| crystal | space group | method | result |
|---|---|---|---|
| gray tin (Sn) | - | PBEsol | volume of the conventional unit cell (8 atoms) 277.5 Å³ |
| ZnPb$_{4}$SSe$_{4}$ | No. 44 | HISS | unit cell volume (20 atoms) 546.3 Å³; volume per atom 27.32 Å³ |
| TiV2 | Fd-3m | PBEsol | cell volume V (Z = 8) 346.0 Å³ |
| zinc-blende AlP | F-43m | PET-OMat-S (machine-learned potential) | conventional cell volume 167.2 Å³; number of formula units Z 4 |
| HfZrCl4Br4 | P2 | LDA | volume of the unit cell 271.6 Å³; number of formula units Z 1 |
| CoPt$_{4}$Ni$_{3}$ | No. 99 | PBEsol | cell volume (8 atoms) 103.1 Å³ |
| K$_{3}$Li$_{2}$Ag$_{4}$Sb$_{3}$S$_{12}$ | No. 82 | r2SCAN+rVV10 | unit-cell volume 1162 Å³; number of formula units Z 2 |
| W$_{4}$Mo$_{3}$ | No. 160 | r2SCAN+D3(BJ)-ATM+SOC | conventional cell volume (hexagonal axes, Z = 3) 329.8 Å³ |